DFT results

Within PBEsol, Ruddlesden–Popper Li2SrNb2O7 (#63) is found to have a unit-cell volume (Z = 4) of 558.7 Å³ and a volume per atom of 11.64 Å³.